First-principles data

Q: What does r²SCAN give for CaZn3SeTe3 in R3m (at 2 GPa)?
A: The minimum optical phonon frequency ω_min at the Γ point (imaginary modes negative) is 14.07 cm-1, the average electronic part of the relative permittivity is 6.539 and the mean long-wavelength refractive index is 2.557.